When sursassite Al3H3Mn2O14Si3 is calculated with LAK, the ΔE_f is -2.62 eV per atom.
When C2MoW (Pmm2, orthorhombic) is calculated with r2SCAN, the ΔE_f is -0.14 eV per atom.
When NiSe6V2 (C2/m, monoclinic) is calculated with HSE06 (remark: doubtful: it includes the strain energy of another functional's geometry), the ΔE_f is -0.62 eV per atom.
When Y2NiSn6 (Cmmm) is calculated with r2SCAN, the ΔE_f is -0.49 eV per atom.
When PtBi3Te (P21/m) is calculated with r2SCAN+rVV10, the ΔE_f is -0.15 eV per atom.
When InPd6Sr12 (Im-3, cubic) is calculated with r2SCAN, the ΔE_f is -0.45 eV per atom.
We ran PBEsol on CIn2S (I-42d, tetragonal) and found that its ΔE_f is 0.15 eV per atom.
We ran r2SCAN+rVV10 on AgNa3Pu2Se6 (C2/m, monoclinic) and found that its ΔE_f is -1.35 eV per atom.
We ran r2SCAN on NdPt2B2C (I4/mmm) and found that its ΔE_f is -0.71 eV per atom.
When MnPSiO (Pmc21) is calculated with r2SCAN, the ΔE_f is -1.04 eV per atom.
When NaZnF4 (P21/c) is calculated with r2SCAN, the ΔE_f is -2.30 eV per atom.
We ran r2SCAN+rVV10 on Cu5Pd7Rb8S16 (P-1, triclinic) and found that its ΔE_f is -0.76 eV per atom.
We ran MS-PBEl on Hf2TiNbN (P4/mmm) and found that its ΔE_f is -0.70 eV per atom.
When Cs3Te6Th2Tl (C2/m, monoclinic) is calculated with r2SCAN+rVV10, the ΔE_f is -1.32 eV per atom.
When Co3Ga2Y (P-62m, hexagonal) is calculated with r2SCAN, the ΔE_f is -0.33 eV per atom.
When InScZn (F-43m, cubic) is calculated with r2SCAN, the ΔE_f is -0.43 eV per atom.
We ran r2SCAN on Cd7CoCr22S40 (Cm, monoclinic) and found that its ΔE_f is -0.99 eV per atom.
When CF2GdY (P3m1, trigonal) is calculated with r2SCAN, the ΔE_f is -2.65 eV per atom.
We ran r2SCAN on AlRh3Sm3 (Cmcm, orthorhombic) and found that its ΔE_f is -0.86 eV per atom.
When BaH2Ni3O10V2 (R-3m, rhombohedral) is calculated with r2SCAN+U, the ΔE_f is -2.01 eV per atom.
When CoCuIn2Ir2Ti2 (P-4m2, tetragonal) is calculated with r2SCAN, the ΔE_f is -0.46 eV per atom.
When Bi2La (P2_1/c, monoclinic) is calculated with r2SCAN+rVV10, the ΔE_f is -0.87 eV per atom.
We ran r2SCAN on C2Nd2W (P4_2/mnm, tetragonal) and found that its ΔE_f is -0.30 eV per atom.
When Ca3YAl8 (P3m1) is calculated with r2SCAN, the ΔE_f is -0.39 eV per atom.
When Ba4Sr3MgSi4 (Pm) is calculated with MACE-MPA-0 (machine-learned potential), the ΔE_f is -0.34 eV per atom.
We ran r2SCAN on La2Mn2O3Se2 (I4/mmm) and found that its ΔE_f is -2.54 eV per atom.
We ran r2SCAN on NiCuZn2 (Pmmn) and found that its ΔE_f is -0.17 eV per atom.
We ran r2SCAN on Cu2Sr5Zn5 (C2/m, monoclinic) and found that its ΔE_f is -0.13 eV per atom.
When Ag2SiS3 (Cmc21) is calculated with PBEsol+D3(BJ) (remark: doubtful: it includes the strain energy of another functional's geometry), the ΔE_f is -0.39 eV per atom.
We ran r2SCAN on Ca4Pt2Cu (R-3m) and found that its ΔE_f is -0.64 eV per atom.
When CuHfPd2 (P4/mmm, tetragonal) is calculated with PBEsol, the ΔE_f is -0.50 eV per atom.
We ran r2SCAN on Fe3Pd2Pt2 (C2/m, monoclinic) and found that its ΔE_f is -0.21 eV per atom.